Ba2DyNbO6 [Fm-3m], (111) surface, ending in half a plane of Dy over BaO3; r2SCAN meta-GGA; outward relaxation of surface Dy atoms relative to the slab center -0.17 Å
(1 1 0)-oriented InAs2Se6 surface [C2/c], Se-terminated, with As beneath; r2SCAN+rVV10; outward relaxation of surface Se atoms relative to the slab center 0.19 Å
(10-10)-oriented NiDyP surface [P6_3/mmc], terminated by a half-occupied layer of Dy, with NiP beneath; r2SCAN meta-GGA; outward relaxation of surface Dy atoms relative to the slab center -0.29 Å
(10-11)-oriented Al3Dy surface [R-3m], terminated by a half-occupied layer of DyAl, with Dy beneath; r2SCAN meta-GGA; outward relaxation of surface Al atoms relative to the slab center -0.34 Å; outward relaxation of surface Dy atoms relative to the slab center -0.09 Å